tetragonal PbTiO3 in P4mm, at 4 GPa by PBEsol -> minimum optical phonon frequency ω_min at the Γ point (imaginary modes negative) 65.96 1/cm, direction-averaged lattice contribution to the thermal conductivity at 300 K 4.419 W m⁻¹ K⁻¹, lattice thermal conductivity κ⊥ (normal to c) at 300 K 5.103 W m⁻¹ K⁻¹, κL along the c axis at 300 K 3.050 W m⁻¹ K⁻¹, directionally averaged lattice thermal conductivity at 300 K without isotope scattering 4.431 W m⁻¹ K⁻¹ [experimental value: PbTiO3 (P4mm) at ambient pressure: thermal conductivity 2 W/(m K) (single crystal)]
nickel monoaluminide in P4/mmm, no. 123, on the lattice of TiAl by PBEsol -> minimum optical phonon frequency ω_min at the Γ point (imaginary modes negative) 46.23 1/cm